Sr₂CoN₂ (space group I4/mmm, no. 139) by DFT-r2SCAN => calculated density 4.70 g cm⁻³, E_compound − E_competing phases -3 meV per atom, crystal binding energy relative to isolated atoms 4.26 eV per atom
RuAl₂ (space group I4/mmm, no. 139) by r2SCAN with spin–orbit coupling (remark: The undoped crystal's own electrons and holes change the coefficient by 10 μV/K or more up to 10¹⁹ per cm³ at 300 K, up to 10²⁰ at 600 K and up to 10²⁰ at 900 K, and the second set's often at heavier doping and lower temperature too. Those values hang on the overlap, and on giving electrons and holes the same relaxation time. HSE06 gives these bands a gap of 0.45 eV) => equilibrium electron-hole pair density of the undoped crystal at room temperature 4.3e+19 cm⁻³, equilibrium electron-hole pair density of the undoped crystal at 600 K 1e+20 cm⁻³, equilibrium electron-hole pair density of the undoped crystal at 900 K 2e+20 cm⁻³
La₂CoCuAu (space group Cmcm, no. 63) by DFT-r2SCAN => modulus of the Co atomic spin moment with SO coupling 1.48 μ_B, total spin moment (SOC included) 1.05 μB per formula unit
Sc3InAl2N6 (space group P-3m1), neutral In-on-Al antisite, 48-atom cell by TPSSh => calculated largest Eg near the Fermi energy 1.997 eV, calculated E_LUMO − E_HOMO 1.997 eV
Ba₂NiRhIn₄ (space group Amm2, no. 38) by DFT-r2SCAN => electronic DOS at the Fermi energy 0.50 per eV per atom
(100)-oriented Sc₄Ru₃Co surface (space group I4/mmm, no. 139), 11.1 Å thick film by SevenNet-0 (machine-learned potential) => γ_surf 1.7 J/m^2
C6H15N3O7 (space group P21) by r2SCAN+rVV10 => occupation n_2p per N atom 3.2, mean energy of the filled nitrogen 2p states measured from the valence band edge -7.01 eV
Sc₂ZrTiCo₄ (space group P4/mmm, no. 123) by r2SCAN+rVV10 (remark: doubtful) => calculated band gap 0.0 eV
Y₈BSe₄S₃ (space group R-3m, no. 166) by DFT-r2SCAN => mean energy of the filled sulfur 3p states measured from the Fermi level -5.48 eV
Be4As2O (space group I-42d) by r2SCAN+rVV10 => net magnetization 0.0 μB/atom
Ga₄B₃As₇ (space group R3m, no. 160) by DFT-r2SCAN => calculated band gap 0.5 eV
NiZn₅ (space group Amm2, no. 38) by DFT-r2SCAN => R at λ = 450 nm 64 %, R at λ = 550 nm 60 %, R at λ = 633 nm 56 %, R at λ = 650 nm 55 %
a-As₅Sb₂₅Te₄₅S₂₅ (at.%) by r2SCAN+rVV10 (remark: a learned potential made the glass; its conductivities tend to be high) => Cahill-Pohl minimum thermal conductivity at room temperature 0.26 W m-1 K-1, κ_min (Cahill-Pohl, high-T limit) 0.26 W m-1 K-1, longitudinal elastic wave speed 2.29 km s⁻¹, shear sound velocity 1.24 km s⁻¹
MoIr₂Rh₄Ga (space group P4/mmm, no. 123) by DFT-HSE06 => C33 494.0 GPa, C44 218.5 GPa, max. Γ phonon freq. (computed cell) 268.1 cm⁻¹, energy relative to the composition-weighted average of MoRh₆Ga and MoIr₆Ga in their P4/mmm forms 4.055 meV per atom, polycrystalline Poisson's ratio ν (Hill average) 0.269, longitudinal sound speed in the polycrystalline material 5.987 km s⁻¹
Ce3UN6 (space group R-3) by r2SCAN with spin–orbit coupling => valence-band spin splitting 0.00 meV, valence-band linear Rashba/Dresselhaus spin-splitting coefficient 0.00 eV Å, conduction band spin-splitting energy 0.00 meV, SOC-induced spin-splitting parameter α (conduction band) 0.00 eV Å
C₈H₉NO (space group P-1, no. 2) by r2SCAN+rVV10 => occupation n_2p per C atom 2.8, mean energy of the filled carbon 2p states measured from the valence band edge -4.81 eV, occupation n_1s per H atom 0.7, mean energy of the filled hydrogen 1s states measured from the valence band edge -5.75 eV, occupation n_2p per O atom 4.7, mean energy of the filled oxygen 2p states measured from the valence band edge -3.60 eV